When the (Ti_Si–C_Si) defect complex in 4H-silicon carbide is calculated with DFT-HSE06, the defect magnetic moment μ in the q = 0 state is 0 Bohr magnetons and the defect magnetic moment μ in the q = -1 state is 1 Bohr magnetons.
We ran LDA+U on KUF₆ [R3̄] and found that its calculated E_gap is 4.0 eV.
We ran DFT-r2SCAN on Y2Au3Al4Ge [P-4m2] and found that its mean imaginary dielectric constant ε₂ due to interband transitions at wavelengths of 800 to 2500 nm is 34.
We ran PET-OMAD-S (machine-learned potential) on Be2ZnHgS4 [P-42m] (-0.5% biaxial strain in the (001) plane) and found that its lowest zone-center optical phonon frequency (negative if imaginary) is 67.97 cm⁻¹.
When K₂Sc₂US₆ [C2/m] is calculated with r2SCAN+rVV10, the cohesive energy is 5.13 eV atom⁻¹, the D_calc is 3.50 g/cm³ and the DFT+SOC formation energy is -1.978 eV atom⁻¹.
We ran HSE03 on Y₃GaSe₂ [Immm] and found that its calculated E_gap is 0.0 eV.
When ferric arsenate [P1̄] is calculated with r2SCAN+U, the O 2p electron count per atom (filled states) is 5.0 and the VBM-referenced center of mass of the occupied O 2p partial DOS is -2.39 eV.
We ran r2SCAN+rVV10 on Fm-3m Ba2MgWO6(110) on R3c BiFeO3(11-20) and found that its interface separation energy is 2.36 J/m2, its smallest cross-interface atomic separation is 2.01 angstrom and its interface dipole barrier is -0.332 eV.
We ran DFT-r2SCAN on scandium(III) selenide [C2/c] and found that its Sc-projected mean phonon frequency is 194 cm⁻¹ and its Se-projected mean phonon frequency is 139 cm⁻¹.
When Ca₂VWO₆ [P2₁/c] is calculated with r2SCAN+U, the CBM effective mass is 1.30 m₀.
We ran PET-OMat-S (machine-learned potential) on TiMoRu₆ [P4/mmm] and found that its Voigt–Reuss–Hill shear modulus is 112.7 GPa, its VRH-averaged elastic modulus E is 294.0 GPa, its elastic stiffness coefficient c11 is 351.4 GPa, its elastic stiffness coefficient c12 is 199.4 GPa, its elastic stiffness coefficient c13 is 203.0 GPa and its elastic stiffness coefficient c33 is 342.9 GPa.
We ran DFT-r2SCAN on Ir₂SnSi [Pmmn] and found that its shear elastic modulus is 81 GPa and its Young's modulus E is 214 GPa.
We ran r2SCAN with HSE06 band edges on the F_O defect in Ca₂TiSnSi₂O₁₀ [P1̄] (site 2i at 0.27 0.39 0.6, in the growth that favours it most) (remark: further charges may be stable) and found that its formation energy (charge +1, Fermi level at VBM) is -2.13 eV, its formation energy (charge 0, Fermi level at VBM) is 1.77 eV and its formation energy (charge -1, Fermi level at VBM) is 7.57 eV.
When Sn₃PbF₁₂ [P4/mmm] is calculated with DFT-HSE06 (remark: doubtful: the cell's symmetry or starting geometry may have kept it from a lower structure), the calculated E_gap is 1.9 eV.
When the La_Ca defect (next to 1 Ca, 12 Pt and 3 Sr) in SrCa₃Pt₈ [Cm] (1 in 9) is calculated with r2SCAN-L, the electronic density of states near the Fermi level (within about 0.4 eV) is 0.564 states/eV per atom.
We ran HSE06 + spin-orbit coupling on the In₀.₃₁₂₅Al₀.₄₃₇₅Ga₀.₂₅N–GaN heterointerface (substrate: GaN(101̄0)) and found that its calculated band gap of In₀.₃₁₂₅Al₀.₄₃₇₅Ga₀.₂₅N is 2.871 eV and its calculated band gap of GaN is 3.222 eV.
We ran DFT-PBEsol on ZnAg [R3̄m] (on the lattice of AuAg) and found that its in-plane ρ_0 × λ (⊥ c) is 8.806 10⁻¹⁶ Ω m² and its c-axis resistivity scaling figure of merit (ρ_0λ) is 8.727 10⁻¹⁶ Ω m².
When Fr₄ZrSe₄ [I4̄2m] is calculated with r2SCAN+rVV10, the CBM effective mass is 0.45 m₀.
When Zr3SbSe8 [R-3m] is calculated with r2SCAN+rVV10, the shortest Zr–Se bond length is 2.70 angstrom and the shortest Sb–Se bond length is 2.74 angstrom.
We ran r2SCAN+rVV10 on Zr₃TaSe₈ [R3̄m] and found that its absorption cross section per unit volume of a small sphere in water from 400 to 700 nm is 19 μm²/μm³ and its absorption cross section per unit volume of a small sphere in water from 700 to 1350 nm is 2.2 μm²/μm³.
When Ba2NiPt6P [R-3m] is calculated with DFT-r2SCAN, the P 3p electron count per atom (filled states) is 3.7 and the barycentre of the filled part of the P 3p band referenced to the Fermi energy is -5.32 eV.
When the (101) surface of NbGa₃ [I4/mmm] (terminated by half a layer of Ga over Ga and Nb) is calculated with DFT-r2SCAN, the surface relaxation Δz of the outer Ga atoms (relative to the slab center, outward positive) is -0.18 angstrom.
We ran DFT-r2SCAN on Sr₂PdH₆ [I4/mmm] and found that its reflectance at 450 nm is 22 %, its reflectance at 550 nm is 61 %, its reflectance at 633 nm is 63 % and its reflectance at 650 nm is 63 %.
When Y₂InPb₃ [Cmmm] is calculated with DFT-r2SCAN, the ε_1 at 633 nm is -7.0 and the imaginary part of the relative permittivity at 633 nm is 20.